At the PBEsol level, BaZrSe3 (I4/mcm) shows a computed smallest direct gap of 0.703 eV.
At the HSE06 level, the (11-20) surface of Sc2PAs (P63/mmc, #194) (5.6 Å slab) shows a computed smallest direct gap of 0.601 eV.
According to r²SCAN, the (11-20) surface of RaPbTeO6 (P312, #149) (11.0 Å slab) (remark: doubtful: the cell isn't fully relaxed) has a computed smallest direct gap of 1.946 eV.
According to LDA, LaAlF6 (Fm-3m, #225) ([110] axis strained uniaxially by -1%) has a computed smallest direct gap of 6.493 eV.